DFT results

Within r²SCAN, Hg4 Se2 Te3 Zn1 (space group R3m, #160) is found to have a conventional cell volume (hexagonal axes) of 950.6 Å³ and a number of formula units Z of 3. Within r²SCAN, KCl (potassium chloride) (space group Cmcm, #63) is found to have a conventional cell volume (Z = 4) of 308.9 Å³.